cubic ScRuNiIn (space group F-43m) by hybrid DFT (HSE06) → elastic constant C44 88.32 GPa, Poisson's ratio (Hill average) 0.289, longitudinal speed of sound in a polycrystal 5.446 km/s, transverse speed of sound in a polycrystal 2.967 km/s, elastic Debye temperature 393.4 K
orthorhombic Gd<sub>5</sub>CoSb<sub>2</sub> (space group Pnma) by r2SCAN+rVV10 → field gradient Vzz (Co) 5.36 ×10²¹ V/m², field gradient's asymmetry (Co) 0.50, quadrupole coupling size (Co) 54.4 MHz, highest NQR line (Co) 11.4 MHz, field gradient Vzz (Sb) 4.07 ×10²¹ V/m², field gradient's asymmetry (Sb) 0.95